Task: estimate the r2SCAN with HSE06 band edges result for a film of largely disordered Zr₃Ir on a-Al₂O₃, with 2 O/nm² at the interface (remark: a learned potential made the glass; doubtful).
Answer: hole barrier 4.943 eV

Task: estimate the r2SCAN with HSE06 band edges result for a film of Tl₃Ta on a-HfO₂ (remark: a learned potential made the glass; doubtful).
Answer: hole barrier 4.011 eV

Task: estimate the r2SCAN with HSE06 band edges result for a film of BiNi on a-ZrO₂ (remark: a learned potential made the glass; doubtful).
Answer: hole barrier 3.678 eV

Task: estimate the r2SCAN with HSE06 band edges result for a film of V₃Al on a-SiO₂ (remark: a learned potential made the glass; doubtful).
Answer: hole barrier 5.28 eV

Task: estimate the r2SCAN with HSE06 band edges result for a film of Au₃Sr on a-HfSiO₄ (remark: a learned potential made the glass; doubtful).
Answer: hole barrier 5.02 eV

Task: estimate the r2SCAN with hybrid band edges result for 4H-SiC with an a-Al₀.₇Sr₀.₃O₁.₃₅ overlayer (remark: a learned potential made the glass).
Answer: hole barrier 2.615 eV

Q: What does r2SCAN with hybrid band edges give for 4H-SiC with an a-Si₂Ta₂O₉ overlayer (remark: a learned potential made the glass)?
A: The hole barrier is 2.58 eV.

Q: What does r2SCAN with HSE06 band edges give for a film of Cd₃Ti on a-Al₂O₃ (remark: a learned potential made the glass; doubtful)?
A: The hole barrier is 4.63 eV.

Task: estimate the r2SCAN with HSE06 band edges result for NbRe on amorphous Al2O3 (remark: a learned potential made the glass; doubtful).
Answer: hole barrier 4.51 eV

Q: What does r2SCAN with HSE06 band edges give for Nb3Zr on amorphous SiO2 (remark: a learned potential made the glass; doubtful)?
A: The hole barrier is 5.572 eV.

Task: estimate the r2SCAN with HSE06 band edges result for a film of crystalline IrRe on a-Al₂O₃ (remark: a learned potential made the glass; doubtful).
Answer: hole barrier 3.627 eV

Task: estimate the r2SCAN with HSE06 band edges result for a film of crystalline Nb₃W on a-ZrO₂, with 4.5 O/nm² at the interface (remark: a learned potential made the glass; doubtful).
Answer: hole barrier 3.958 eV

Q: What does r2SCAN with hybrid band edges give for GaN with an a-Y₀.₉Hf₀.₁O₁.₁₃N₀.₂₈ overlayer (remark: a learned potential made the glass)?
A: The hole barrier is -0.392 eV.

Task: estimate the r2SCAN with hybrid band edges result for GaN with an a-Si₀.₆Sn₀.₄O₂ overlayer (remark: a learned potential made the glass).
Answer: hole barrier 2.738 eV

Task: estimate the r2SCAN with HSE06 band edges result for crystalline W3TaN4 on amorphous Al2O3 with 2 O/nm² between them (remark: a learned potential made the glass; doubtful).
Answer: hole barrier 2.834 eV

Q: What does r2SCAN with HSE06 band edges give for a film of crystalline Nb₃TaC₄ on a-HfSiO₄, with 7 O/nm² at the interface (remark: a learned potential made the glass; doubtful)?
A: The hole barrier is 4.164 eV.

Q: What does r2SCAN with hybrid band edges give for amorphous Sn0.6Zr0.4O2 on 4H-SiC (remark: a learned potential made the glass)?
A: The hole barrier is 1.989 eV.

Q: What does r2SCAN with HSE06 band edges give for a film of crystalline NbWC₂ on a-Al₂O₃ (remark: a learned potential made the glass; doubtful)?
A: The hole barrier is 4.406 eV.

Q: What does r2SCAN+rVV10 with HSE06 band edges give for P6/mmm NbAu2(10-10) on Pnma PbBr2(001) (remark: this method failed a lab check: a barrier's change between two metals on one substrate)?
A: The hole barrier is 3.01 eV.

Task: estimate the r2SCAN with HSE06 band edges result for a film of MnSi on a-HfSiO₄ (remark: a learned potential made the glass; doubtful).
Answer: hole barrier 4.253 eV

Task: estimate the r2SCAN with HSE06 band edges result for CuSe2 on 3C-SiC(001) (remark: this method failed its lab check).
Answer: hole barrier 2.11 eV

Q: What does r2SCAN with HSE06 band edges give for LaTl on amorphous Al2O3 (remark: a learned potential made the glass; doubtful)?
A: The hole barrier is 4.96 eV.

Q: What does r2SCAN with HSE06 band edges give for a film of crystalline Nb₃Al on a-ZrO₂, with 2 O/nm² at the interface (remark: a learned potential made the glass; doubtful)?
A: The hole barrier is 4.104 eV.

Task: estimate the r2SCAN with HSE06 band edges result for a film of AlIr on a-SiO₂ (remark: a learned potential made the glass; doubtful).
Answer: hole barrier 5.09 eV